PBE0 predicts that Ca on Hf's site next to Ca on Hf's site in monoclinic HfO2 in P21/c (remark: the host may rearrange around Ca_Hf–Ca_Hf(-1); the host may rearrange around Ca_Hf(0)) has a binding energy (positive if they attract) (Ca_Hf(-1) + Ca_Hf(0) → Ca_Hf–Ca_Hf(-1)) of 1.13 eV.